DFT results

Crystal & Symmetry & Case & Method & Remark & Result \\
\hline
amorphous 60Ta$_2$O$_5$·23Nb$_2$O$_5$·17La$_2$O$_3$ & - & - & r2SCAN+rVV10 & a learned potential made the glass & specific heat capacity in the harmonic approximation at 500 K 0.386 J/(g K); specific heat capacity in the harmonic approximation at 600 K 0.399 J/(g K) \\
K$_2$MgP & P4/nmm & - & r2SCAN meta-GGA & - & ρ$_{calc}$ 1.51 g/cm3; signed distance to the hull of all other phases (positive above) 61 meV atom⁻¹; cohesive energy (E$_{coh}$) 2.25 eV per atom \\
BaSr2BiI3 & P3121 & - & HSE06 hybrid DFT & - & total magnetic moment per atom 0.00 μ_B/atom \\
SrSn$_4$Te$_5$ (011) surface & Immm & a half layer of Te termination above Sn, Te, Sn, Te and Sr & r2SCAN+rVV10 & - & tensile surface stress τ averaged over in-plane directions -0.4 N/m \\